Calculations on CuSbSe (space group Pmn21) with r2SCAN meta-GGA yield a ΔEf of -0.10 eV/atom.
Calculations on HoMgSn (space group I4/mmm) with r2SCAN meta-GGA yield an ε1 at 633 nm of 6.8 and an imaginary relative permittivity (2nk) at 633 nm of 15.
Calculations on RhZn15 (space group P-6m2) with r2SCAN meta-GGA yield an elastic stiffness C11 of 163 GPa, an elastic stiffness C12 of 71.4 GPa, an elastic stiffness C13 of 78.6 GPa, an elastic stiffness C33 of 188 GPa and an elastic stiffness C44 of 54.5 GPa.
Calculations on CsKRhF6 (space group P3m1) (+3% shear strain between [0001] and [1-100]) with r2SCAN meta-GGA yield an average nearest-neighbor distance ⟨dNN⟩ of 2.149 Å, a d_min(Rh–first shell) of 1.921 Å and a longest center-to-vertex distance in the Rh coordination polyhedron of 1.933 Å.
Calculations on AsBaO6Te (space group P312) with r2SCAN meta-GGA yield an intensity reflection coefficient at 450 nm of 13 %, an intensity reflection coefficient at 550 nm of 13 %, an intensity reflection coefficient at 633 nm of 11 % and an intensity reflection coefficient at 650 nm of 11 %.
With r2SCAN+rVV10, we obtain for Cs5S3 (space group I4/m) a convex hull distance ΔE_hull of 12 meV per atom, an atomisation energy per atom of 2.88 eV/atom and a ρ of 4.26 g/cm³.
With r2SCAN meta-GGA, we obtain for L10 HgPd a K0 of 130 GPa.
With r2SCAN+U, we obtain for Ag3NpF8 (space group I4/mmm) an ε1 at 633 nm of 2.4 and an imaginary relative permittivity (2nk) at 633 nm of 0.04.
With r2SCAN+DMFT at 600 K with a fixed double counting, we obtain for MgMn6P4 (space group P-6m2) a magnetic-ion contribution to the states at the poorer edge of the DMFT gap (0 if there is no gap or a wide band sets it) of 0.00 %.
Calculations on Bi2Se3 (space group P63mc) with HSE06 hybrid DFT yield a calculated smallest valence-to-conduction band separation at the same k-point of 0.73 eV. In the lab, Bi2Se3 (tetradymite, R-3m) shows a band gap of 0.27 eV (298 K).
Calculations on bismuth sulfate (space group R-3) with r2SCAN meta-GGA yield a density of states effective mass for electrons of 9.1 m0, an effective density of states at the conduction band edge at 300 K of 6.9e+20 cm⁻³, an E_CB2 − E_CB1 of 0.00 eV, a mh of 12 m0, a hole DOS mass mdh of 18 m0 and an effective DOS Nv (T = 300 K) of 1.9e+21 cm⁻³.
With r2SCAN+rVV10, we obtain for F2OTe (space group P21) a percent expansion of the a axis for 1% volume expansion of 0.34, a relative change in lattice constant b (%) for a volume expansion of 1% of 0.40 and a percent change in lattice parameter c per 1% change in volume of 0.28.
With r2SCAN with HSE06 band edges, we obtain for Cl on O's site in K2Cd(SeO3)2 (space group R-3m) an unpaired electron count at charge +1 of 0.00, an unpaired electron count at charge 0 of 1 and an unpaired electron count at charge -1 of 0.00.
With r2SCAN meta-GGA, we obtain for TaMoC (space group P4/nmm) a K0 of 291 GPa.
With HSE06 hybrid DFT, we obtain for the (101) face of BCrO4Pb (space group Pnma) (top layer B, then Pb, from the bulk band edges) a surface electron affinity χ of 2.39 eV.
Calculations on SSe3Sr4 (space group P4/mmm) with r2SCAN+rVV10 yield a convex hull distance ΔE_hull of 8 meV per atom, an atomisation energy per atom of 4.77 eV/atom and a ρ of 4.34 g/cm³.
With GGA-PBEsol, we obtain for KSiTl (space group P-6m2) a mean density of states in a window of roughly ±0.2 eV centred on EF of 0.116 states/eV per atom, a polycrystalline shear modulus in the Voigt-Reuss-Hill approximation of 15.99 GPa, a VRH-averaged elastic modulus E of 39.71 GPa, an elastic stiffness constant C11 of 80.76 GPa, an elastic stiffness constant C12 of 29.14 GPa and an elastic stiffness constant C13 of 3.68 GPa.
With r2SCAN+rVV10, we obtain for a-As31Se56Si13 (remark: a learned potential made the glass) a harmonic lattice specific heat CV at 100 K of 0.223 J g⁻¹ K⁻¹, a harmonic lattice specific heat CV at 150 K of 0.272 J g⁻¹ K⁻¹, a harmonic lattice specific heat CV at 200 K of 0.299 J g⁻¹ K⁻¹, a harmonic lattice specific heat CV at 250 K of 0.314 J g⁻¹ K⁻¹, a harmonic lattice specific heat CV at 300 K of 0.324 J g⁻¹ K⁻¹ and a harmonic lattice specific heat CV at 400 K of 0.335 J g⁻¹ K⁻¹.
With r2SCAN meta-GGA, we obtain for AlMn3Rh4 (space group Pmmm) a DOS at EF of 0.47 per eV per atom.
With HSE06 hybrid DFT, we obtain for ZnV4S8 (space group F-43m) a calculated bandgap of 1.44 eV.
With r2SCAN+rVV10, we obtain for trigonal NiTe2(0001) on top of trirutile MgSb2O6(001) (remark: this method failed a lab check: work of separation) a work of separation of 0.737 J/m².
Calculations on GaIn3La2 (space group Fmmm) with r2SCAN meta-GGA yield an absorption cross section per unit volume of a small sphere in water from 400 to 700 nm of 15 μm²/μm³ and an absorption cross section per unit volume of a small sphere in water from 700 to 1350 nm of 4.9 μm²/μm³.
Calculations on hcp Y (space group P63/mmc) with r2SCAN meta-GGA yield an unscreened Drude plasma energy of 3.04 eV, an unscreened plasma energy (minimum over polarisation directions) of 2.73 eV, an energy of the lowest plasmon mode of 6.67 eV, a total solar absorptance of an opaque surface of 46 %, a visible light transmittance of a 10 nm film of 25 % and a spectral width of the indefinite-permittivity range of 0.00 eV.
With DD-PBE0, we obtain for wurtzite magnesium telluride (uniaxially strained by -3% along [11-20]) a calculated direct band gap of 3.573 eV. In the lab, unstrained MgTe (β, wurtzite, P63mc) shows a band gap of 3.49 eV (direct).
Calculations on CdHgSe2 (space group I-42d) with r2SCAN+rVV10 yield a density of states effective mass for electrons of 0.025 m0, an effective density of states at the conduction band edge at 300 K of 9.8e+16 cm⁻³, an E_CB2 − E_CB1 of 3.01 eV, a mh of 0.70 m0, a hole DOS mass mdh of 1.8 m0 and an effective DOS Nv (T = 300 K) of 6.1e+19 cm⁻³.
With r2SCAN meta-GGA, we obtain for CdF4LiNa (space group Imma) an effective mass of electrons of 0.64 m0.
Calculations on Ni2YZn (space group Pmma) (under +1.2% shear between [100] and [001]) with DFT-LDA yield a calculated bandgap of 0.00 eV.
Calculations on Cu4La3Mg2 (space group C2/m) with r2SCAN meta-GGA yield an elastic stiffness C11 of 56.0 GPa, an elastic stiffness C12 of 53.0 GPa, an elastic stiffness C13 of 36.4 GPa, an elastic stiffness C22 of 82.9 GPa, an elastic stiffness C23 of 49.6 GPa and an elastic stiffness C33 of 68.4 GPa.
With PET-OMAD-S (machine-learned potential), we obtain for Al2GaMgZn (space group I4mm) a K0 of 63 GPa.
With HSE06 hybrid DFT, we obtain for C vacancy in 21R-SiC (space group R3m) (site 3a at 0 0 0.13) a (+1/+2) thermodynamic transition level above the valence band edge of 1.75 eV, a (+1/+2) thermodynamic transition level below the conduction band edge of 0.99 eV, a (0/+1) thermodynamic transition level above the valence band edge of 1.96 eV and a (0/+1) thermodynamic transition level below the conduction band edge of 0.78 eV.
Calculations on Pt2Sc2Zn15 (space group R-3m) with r2SCAN meta-GGA yield a DOS at EF of 0.42 per eV per atom.
Calculations on Sc2Ag2Al (space group Cmmm) with r2SCAN meta-GGA yield a plasma frequency of 3.83 eV, a vF,rms of 3.99 ×10⁵ m/s, an interconnect figure of merit ρλ of 15.1 ×10⁻¹⁶ Ω m², a minimum unscreened plasma frequency of 3.02 eV, a largest principal plasma frequency of 4.63 eV and a ρλ product along the best axis of 11.7 ×10⁻¹⁶ Ω m².